When LuAu4 [I4/m] is calculated with r2SCAN, the unit cell volume (Z = 2) is 185.3 Å³. We ran r2SCAN on rhombohedral ZrBi2SrO6 [R3, No. 146] and found that its conventional cell volume (hexagonal axes, Z = 3) is 476.1 Å³. We ran LDA on InSb and found that its conventional cell volume (8 atoms) is 266.2 Å³ and its volume per atom is 33.27 Å³. When hexagonal La2Ca3GeSb3 [P63/mcm, No. 193] is calculated with r2SCAN, the volume of the unit cell (18 atoms) is 572.2 Å³ and the volume per atom is 31.79 Å³. When tetragonal Al2AuTi [P4/mmm, No. 123] is calculated with BLYP, the volume of the unit cell is 67.30 Å³ and the number of atoms in the cell is 4. When hexagonal Ni6VNb [P-6m2, No. 187] is calculated with mBEEF, the unit cell volume (Z = 1) is 90.82 Å³. We ran r2SCAN on rhombohedral Zn5Mg2O7 [R3m, No. 160] and found that its volume of the unit cell (hexagonal axes, 42 atoms) is 497.8 Å³. When monoclinic Hf6C5 [C2/m, No. 12] is calculated with PBE, the unit cell volume is 301.7 Å³ and the number of atoms in the cell is 22. When monoclinic MnHf2Li2F14 [C2/m, No. 12] is calculated with PBE+U, the unit cell volume is 516.0 Å³ and the number of formula units Z is 2. When RbAg2AuS2 [C2/m] is calculated with PBEsol, the unit cell volume (12 atoms) is 329.8 Å³. When tetragonal In2AgNb [P4/mmm, No. 123] is calculated with MACE-MPA-0 (machine-learned potential), the unit cell volume (Z = 1) is 78.59 Å³. We ran r2SCAN on orthorhombic Ag9Cu [Cmmm, No. 65] and found that its volume of the conventional unit cell is 335.0 Å³ and its number of atoms in the cell is 20. We ran HSE06 on MgCu2GeS3Se [Cm] and found that its volume of the unit cell (Z = 2) is 323.5 Å³. When monoclinic OsYLi4O6 [C2, No. 5] is calculated with r2SCAN, the cell volume V (24 atoms) is 247.9 Å³ and the volume per atom is 10.33 Å³. We ran r2SCAN on orthorhombic Nb2La3Ge2 [Pmmm, No. 47] and found that its unit cell volume (28 atoms) is 839.7 Å³. When TiO2 [Pnma] is calculated with r2SCANh, the volume of the unit cell is 195.0 Å³ and the number of formula units Z is 4.